First-principles data

compound	space group	system	functional	remark	result
BaPdP2	Cmcm	-	r2SCAN+SOC	-	electronic density of states near the Fermi level (within about 0.2 eV) 0.331 states/eV per atom
Ba2ZrF8	Pnma	(100) surface, ending in Ba over 2 F, from the bulk band edges	r2SCAN	-	surface IP 7.81 eV
strontium manganese oxide (SrMn6O11)	Cmc2_1	-	r2SCAN+U	-	electron effective mass along a 1.9 m0; electron m* (∥ b) 4.3 m0; electron mass parallel to the c-axis 42 m0
AgPCO	P2_1/m	-	rVV10	-	wavenumber of the lowest-lying optical phonon at the Brillouin zone centre (negative if imaginary) 16.86 cm-1
C10H6As4Te4	Fmmm	-	HSE06+D3(BJ)	doubtful	average electron effective mass 0.41 m0
CsCd(NO2)3	R3	-	r2SCAN	-	Fröhlich α (electrons) 16.6; Fröhlich coupling constant α for holes 6.66; average longitudinal optical (LO) phonon energy 28 meV
B2 ScAl	Pm-3m	dilute Te solute	r2SCAN	it replaces Al; with a chemical potential of -0.76 eV for the replaced atom	solution energy relative to the elemental solute -0.03 eV
Hf2BBi	R-3m	-	r2SCAN	-	imaginary part of the interband dielectric function at 0.5 eV 20; imaginary part of the interband dielectric function at 0.75 eV 22; imaginary part of the interband dielectric function at 1 eV 22; imaginary part of the interband dielectric function at 1.25 eV 24; imaginary part of the interband dielectric function at 1.5 eV 24; imaginary part of the interband dielectric function at 2 eV 23
gallium iridium sulfide (GaIrS3)	P2_1/m	-	r2SCAN+rVV10	-	principal EFG component V_zz at the Ga site 11.1 ×10²¹ V/m²; gallium electric field gradient (EFG) asymmetry parameter 0.68; modulus of the gallium nuclear quadrupole coupling e²Qq/h 45.8 MHz; highest Ga NQR frequency 24.6 MHz
Sc4GeS3	I4/mmm	-	r2SCAN	-	S 3p orbital occupancy per atom 4.8; E_F-referenced center of mass of the occupied S 3p partial DOS -5.35 eV
Mg4SSeTe2	R3m	-	AM05	doubtful: it includes the strain energy of another functional's geometry	formation energy -0.99 eV/atom
AgMoSbO6	P-31c	O monovacancy (VO), at the chemical potential limit most favorable to the defect	r2SCAN with HSE06 band edges	further charges may be stable; The perfect crystal gains by a distortion that a defect or a carrier set off in another calculation, so it is probably unstable at 0 K, and these numbers are for the undistorted form	formation energy E_f of the defect with charge +2 for a Fermi level at the top of the valence band -0.43 eV; formation energy E_f of the defect with charge 0 for a Fermi level at the top of the valence band 0.98 eV
CuMnO3	P-1	start: r²SCAN	spin-polarised G₀W₀@r2SCAN (with r2SCAN+U's spin-orbit coupling added)	-	CBM exchange splitting Δ_ex (G₀W₀/r²SCAN + SOC) 1.00 eV; E(lowest empty d) − E_CBM (G₀W₀/r²SCAN + SOC) 0.00 eV
8H perovskite NaBa4Ru3O12	-	calculated at 600 K	r2SCAN	-	lattice thermal conductivity along the a axis 1.3 W/(m K); κ_lat (b axis) 1.3 W/(m K); κ_lat (c axis) 0.95 W/(m K)
NiTeS	Pnma	-	r2SCAN	-	volumetric mass density 6.58 g/cc; energy above the lowest-energy combination of other phases 70 meV/atom; E_coh 3.56 eV/atom; N(E_F) 0.51 per eV per atom
La9In3N2	P-3m1	neutral C interstitial, 28-atom cell	HSE06	-	electronic density of states near the Fermi level (within about 0.4 eV) 0.485 states/eV per atom
Sc4Ir2Ag	R-3m	-	r2SCAN	-	calculated band gap in the presence of spin-orbit coupling 0.00 eV
RbNbOBr4	C2	calculated at 300 K	r2SCAN+rVV10	-	median speed of heat-carrying phonons along the lowest-κ direction 1.0 km s⁻¹; κ-weighted median phonon lifetime for transport along the least conductive direction 8.3 ps
MgSnF6	R-3	at 600 K	r2SCAN	-	lattice thermal conductivity along the a axis 2.7 W/(m K); κ_lat (b axis) 2.7 W/(m K); κ_lat (c axis) 3.7 W/(m K)
W2OF8	P1	-	r2SCAN+U+rVV10	-	spontaneous electric polarisation (P_s) 0.9 μC cm⁻²; barrier height for polarisation switching, upper bound 0.1 meV/atom
cubic TaC	-	+3% uniaxial strain parallel to [111]	PBEsol	-	wavenumber of the lowest-lying optical phonon at the Brillouin zone centre (negative if imaginary) 538.2 cm-1
palladium cadmium arsenide (Pd5CdAs)	P4/mmm	-	r2SCAN	-	unscreened intraband plasma energy 4.85 eV; lowest unscreened intraband plasma energy over electric-field directions 4.70 eV; plasmonic quality factor −ε_1/ε_2 at 633 nm 0.23; solar-weighted absorptance of an optically thick sample 38 %; T_lum (film thickness 10 nm) 22 %; width of the photon-energy range with hyperbolic dispersion 0.00 eV
titanium niobium gallium carbide (TiNbGaC)	P-6m2	-	r2SCAN	-	stiffness coefficient c11 326 GPa; stiffness coefficient c12 101 GPa; stiffness coefficient c13 105 GPa; stiffness coefficient c33 289 GPa; stiffness coefficient c44 129 GPa
zirconium gold carbide (Zr3AuC)	Cmcm	-	r2SCAN	-	stiffness coefficient c44 70.2 GPa; stiffness coefficient c55 83.4 GPa; stiffness coefficient c66 66.0 GPa